Calculated properties

RhSc3Si3 (space group C2/m) / HSE / calculated VBM–CBM gap 0.00 eV
HfTiGe2O8 (space group Imm2), +1.5% biaxial strain in the (001) plane / r²SCAN+rVV10 / calculated VBM–CBM gap 2.16 eV